DFT results

formula & symmetry & functional & result \\
\hline
Ca4Pd3Pt3Be2 & R-3m, #166 & r2SCAN & unit cell volume (hexagonal axes, 36 atoms) 625.0 Å³ \\
Cs3Tb2YSe6 & C2/m, #12 & r2SCAN+rVV10 & unit-cell volume 769.2 Å³; number of formula units Z 2; volume per atom 32.05 Å³ \\
BaGeF6 & P42/mcm & r2SCAN & unit-cell volume 241.6 Å³; number of formula units Z 2 \\
AlBAs2 & P-4m2, #115 & LDA & unit cell volume 70.81 Å³; number of atoms in the cell 4; volume per atom 17.70 Å³ \\
zinc blende BP & F-43m, #216 & PBE+D3 & cell volume V (Z = 4) 92.87 Å³ \\
Ba16GdSc15O40 & P1, #1 & r2SCAN & unit cell volume (72 atoms) 1143 Å³; volume per atom 15.88 Å³ \\
pyrite-type RuSe2 & - & PBE & unit cell volume (12 atoms) 223.9 Å³ \\
ScMn6Sn6 & P6/mmm, #191 & r2SCAN & conventional cell volume 243.5 Å³; number of formula units Z 1; volume per atom 18.73 Å³ \\
Pb2Si5C5Sn2 & R3m & PBEsol & unit cell volume (hexagonal axes, 42 atoms) 699.0 Å³; volume per atom 16.64 Å³ \\
KLuS2 & R-3m, #166 & PET-OMAD-S (machine-learned potential) & cell volume (hexagonal axes) 288.8 Å³; number of formula units Z 3 \\
BiSc3(BO3)4 & R-3 & r2SCAN & unit cell volume (hexagonal axes, 120 atoms) 1285 Å³ \\
Li2InBS4 & I-4, #82 & WC & volume of the conventional unit cell 300.8 Å³; number of atoms in the cell 16 \\
HgGa4Sb4Te & R3m & r2SCAN+rVV10 & cell volume V (hexagonal axes, Z = 3) 888.6 Å³ \\
GaAs & - & rSCAN & cell volume V 183.3 Å³; number of formula units Z 4 \\
BaMgAg2As2O8 & P-3 & SevenNet-0 (machine-learned potential) & unit cell volume (14 atoms) 200.5 Å³ \\
ZrSi2O6 & C2, #5 & CHGNet 0.3.0 (machine-learned potential) & cell volume (18 atoms) 308.5 Å³ \\
HfNi2As2 & P-3m1, #164 & r2SCAN+rVV10 & unit-cell volume 78.31 Å³; number of formula units Z 1 \\
InGaAlN3 & P3m1, #156 & PET-OMAD-S+D3(BJ) (machine-learned potential) & cell volume V 73.04 Å³; number of formula units Z 1 \\
BeSc2P2Te & P-6m2 & PBE & unit cell volume (6 atoms) 145.6 Å³ \\
Al2SeS2 & I41md & r2SCAN & cell volume 491.2 Å³; number of formula units Z 4 \\
Pt5S3Se6Te & P3m1 & rev-vdW-DF2 & conventional cell volume 300.8 Å³; number of formula units Z 1 \\
VSb2Se7 & P-1, #2 & r2SCAN+rVV10 & unit cell volume (Z = 2) 529.0 Å³; volume per atom 26.45 Å³ \\
Pt5Ge & C2/m, #12 & r2SCAN & cell volume (12 atoms) 184.6 Å³ \\
CeMgSc4Nb6O24 & P-1 & r2SCAN & unit-cell volume 852.5 Å³; number of atoms in the cell 72 \\